{"compound": "elpasolite Rb2KBiF6", "system": "free holes", "method": "r2SCAN with spin–orbit coupling", "(PF/τ)_max (300 K) [×10¹⁰ W/(m K² s)]": 15, "(PF/τ)_max (600 K) [×10¹⁰ W/(m K² s)]": 15, "(PF/τ)_max (900 K) [×10¹⁰ W/(m K² s)]": 13}
{"compound": "ZrGeTe3Se", "space_group": "Cmc2_1, orthorhombic", "system": "free holes", "method": "r2SCAN with spin–orbit coupling", "remark": "The undoped crystal's own electrons and holes change the coefficient by 10 μV/K or more up to 10¹⁸ per cm³ at 600 K and up to 10¹⁹ at 900 K, and the second set's often at heavier doping and lower temperature too. Those values hang on the gap, and on giving electrons and holes the same relaxation time. r2SCAN usually makes a gap too narrow. HSE06 gives these bands a gap of 0.84 eV", "maximum power factor divided by relaxation time at room temperature with a Seebeck coefficient magnitude of at least 100 μV/K [×10¹⁰ W/(m K² s)]": 2.8}
{"compound": "MgInGaSe4", "space_group": "I-4, tetragonal", "system": "n-type conduction", "method": "HSE06 with spin–orbit coupling", "(PF/τ)_max (300 K) [×10¹⁰ W/(m K² s)]": 1.8, "(PF/τ)_max (600 K) [×10¹⁰ W/(m K² s)]": 5.0, "(PF/τ)_max (900 K) [×10¹⁰ W/(m K² s)]": 8.8}
{"compound": "IrSbS", "space_group": "Pca2_1, orthorhombic", "system": "n-type conduction", "method": "r2SCAN with spin–orbit coupling", "(PF/τ)_max (300 K) [×10¹⁰ W/(m K² s)]": 3.7, "(PF/τ)_max (600 K) [×10¹⁰ W/(m K² s)]": 15, "(PF/τ)_max (900 K) [×10¹⁰ W/(m K² s)]": 32}
{"compound": "SrYSi4N7", "space_group": "P6_3mc, hexagonal", "system": "n-type conduction", "method": "r2SCAN with spin–orbit coupling", "maximum power factor divided by relaxation time at room temperature with a Seebeck coefficient magnitude of at least 100 μV/K [×10¹⁰ W/(m K² s)]": 2.8, "maximum power factor divided by relaxation time at 600 K with a Seebeck coefficient magnitude of at least 100 μV/K [×10¹⁰ W/(m K² s)]": 18}
{"compound": "MgHgSeS", "space_group": "R3m, rhombohedral", "system": "n-type conduction", "method": "HSE06 with spin–orbit coupling", "(PF/τ)_max (300 K) [×10¹⁰ W/(m K² s)]": 1.4, "(PF/τ)_max (600 K) [×10¹⁰ W/(m K² s)]": 3.9, "(PF/τ)_max (900 K) [×10¹⁰ W/(m K² s)]": 7.0}
{"compound": "PdSi3P2", "space_group": "P1, triclinic", "system": "n-type conduction", "method": "r2SCAN with spin–orbit coupling", "remark": "The undoped crystal's own electrons and holes change the coefficient by 10 μV/K or more up to 10¹⁸ per cm³ at 300 K, up to 10¹⁹ at 600 K and up to 10²⁰ at 900 K, and the second set's often at heavier doping and lower temperature too. Those values hang on the gap, and on giving electrons and holes the same relaxation time. r2SCAN usually makes a gap too narrow. HSE06 gives these bands a gap of 0.35 eV", "(PF/τ)_max (300 K) [×10¹⁰ W/(m K² s)]": 10, "(PF/τ)_max (600 K) [×10¹⁰ W/(m K² s)]": 28, "(PF/τ)_max (900 K) [×10¹⁰ W/(m K² s)]": 46}
{"compound": "BaAs2O6", "space_group": "P-31m, trigonal", "system": "n-type conduction", "method": "HSE06 with spin–orbit coupling", "(PF/τ)_max (300 K) [×10¹⁰ W/(m K² s)]": 2.8, "(PF/τ)_max (600 K) [×10¹⁰ W/(m K² s)]": 7.7, "(PF/τ)_max (900 K) [×10¹⁰ W/(m K² s)]": 14}
{"compound": "IrSb2", "space_group": "P21/c", "system": "electrons", "method": "HSE06 with spin–orbit coupling", "(PF/τ)_max (300 K) [×10¹⁰ W/(m K² s)]": 26, "(PF/τ)_max (600 K) [×10¹⁰ W/(m K² s)]": 57, "(PF/τ)_max (900 K) [×10¹⁰ W/(m K² s)]": 80}
{"compound": "NaIO3", "space_group": "Pnma", "system": "holes", "method": "r2SCAN with spin–orbit coupling", "(PF/τ)_max (300 K) [×10¹⁰ W/(m K² s)]": 11, "(PF/τ)_max (600 K) [×10¹⁰ W/(m K² s)]": 21, "(PF/τ)_max (900 K) [×10¹⁰ W/(m K² s)]": 25}
{"compound": "Sr2C3", "space_group": "Fdd2, orthorhombic", "system": "free holes", "method": "HSE06 with spin–orbit coupling", "(PF/τ)_max (300 K) [×10¹⁰ W/(m K² s)]": 9.4, "(PF/τ)_max (600 K) [×10¹⁰ W/(m K² s)]": 22, "(PF/τ)_max (900 K) [×10¹⁰ W/(m K² s)]": 32}
{"compound": "V2O5", "space_group": "P2_1/c, monoclinic", "system": "n-type conduction", "method": "HSE06 with spin–orbit coupling", "(PF/τ)_max (300 K) [×10¹⁰ W/(m K² s)]": 12, "(PF/τ)_max (600 K) [×10¹⁰ W/(m K² s)]": 37, "(PF/τ)_max (900 K) [×10¹⁰ W/(m K² s)]": 57}
{"compound": "BiTeCl", "space_group": "P6_3mc, hexagonal", "system": "free holes", "method": "HSE06 with spin–orbit coupling", "(PF/τ)_max (600 K) [×10¹⁰ W/(m K² s)]": 9.0, "(PF/τ)_max (900 K) [×10¹⁰ W/(m K² s)]": 18}
{"compound": "Cd2Sn2Sb3P", "space_group": "C2, monoclinic", "system": "n-type conduction", "method": "r2SCAN with spin–orbit coupling", "remark": "The undoped crystal's own electrons and holes change the coefficient by 10 μV/K or more up to 10¹⁸ per cm³ at 600 K and up to 10¹⁹ at 900 K, and the second set's often at heavier doping and lower temperature too. Those values hang on the gap, and on giving electrons and holes the same relaxation time. r2SCAN usually makes a gap too narrow. HSE06 gives these bands a gap of 0.26 eV", "maximum power factor divided by relaxation time at room temperature with a Seebeck coefficient magnitude of at least 100 μV/K [×10¹⁰ W/(m K² s)]": 0.45}
{"compound": "chalcopyrite CuGaS2", "space_group": "I-42d, tetragonal", "system": "n-type conduction", "method": "HSE06 with spin–orbit coupling", "(PF/τ)_max (300 K) [×10¹⁰ W/(m K² s)]": 1.8, "(PF/τ)_max (600 K) [×10¹⁰ W/(m K² s)]": 4.8, "(PF/τ)_max (900 K) [×10¹⁰ W/(m K² s)]": 8.5}
{"compound": "Ba2Zn3As2O2", "space_group": "I4/mmm", "system": "electrons", "method": "r2SCAN with spin–orbit coupling", "remark": "The undoped crystal's own electrons and holes change the coefficient by 10 μV/K or more up to 10¹⁸ per cm³ at 600 K and up to 10¹⁹ at 900 K, and the second set's often at heavier doping and lower temperature too. Those values hang on the gap, and on giving electrons and holes the same relaxation time. r2SCAN usually makes a gap too narrow. HSE06 gives these bands a gap of 0.96 eV", "(PF/τ)_max (300 K) [×10¹⁰ W/(m K² s)]": 5.1, "(PF/τ)_max (600 K) [×10¹⁰ W/(m K² s)]": 13, "(PF/τ)_max (900 K) [×10¹⁰ W/(m K² s)]": 21}